First-principles data

crystal, space group, method, elastic constant C11 [GPa], elastic constant C12 [GPa], elastic constant C13 [GPa], elastic constant C33 [GPa], elastic constant C44 [GPa], elastic constant C14 [GPa]
KSmSe2, "R-3m, rhombohedral", r2SCAN+rVV10, 83.7, 22.0, 23.6, 62.0, 27.4, 10.3